Calculated properties

r2SCAN predicts that MgPd14Zn [P4/mmm] has a principal component of the electric field gradient at the magnesium site of -0.11 ×10²¹ V/m², an EFG asymmetry parameter η at the Mg site of 0.00, an absolute value of eQV_zz/h at the magnesium nucleus of 0.553 MHz, a highest NQR transition frequency for Mg of 0.166 MHz, a principal component of the electric field gradient at the zinc site of -0.19 ×10²¹ V/m² and an EFG asymmetry parameter η at the Zn site of 0.00.
r2SCAN gives BaPb2IF5 [P4/nmm] a vibrational free energy at 50 K of 29 meV atom⁻¹, a vibrational free energy at 100 K of 23 meV atom⁻¹, a vibrational free energy at 200 K of -1 meV atom⁻¹, a vibrational free energy at 298 K of -35 meV atom⁻¹, a vibrational free energy at 600 K of -182 meV atom⁻¹ and a vibrational free energy at 1000 K of -437 meV atom⁻¹.
r2SCAN gives AgTaHf2 [P4/mmm] a Fermi-level DOS projected onto Hf 5d orbitals (per eV per Hf atom) of 0.69, a Fermi-level DOS projected onto Ta 5d orbitals (per eV per Ta atom) of 0.50 and a Fermi-level DOS projected onto Ag 4d orbitals (per eV per Ag atom) of 0.049.
r2SCAN gives Sn3Co2Sc3 [Cmcm] a shortest Co–Sn bond length of 2.52 Å and a shortest Sc–Co bond length of 2.71 Å.
r2SCAN gives AlAuAgMg [F-43m] a reflectance (λ = 450 nm) of 77 %, a reflectance (λ = 550 nm) of 66 %, a reflectance (λ = 633 nm) of 61 % and a reflectance (λ = 650 nm) of 59 %.
HSE06 gives ScAuSr2O6 [Fm-3m] a calculated energy band gap of 3.27 eV.
r2SCAN gives Sc2CaS4 [Pnma] a bulk modulus of 77 GPa.
r2SCAN+rVV10 gives C2H12F6N2O6P2U2 [P-1] a volume magnetization μ_0M of 0.15 T.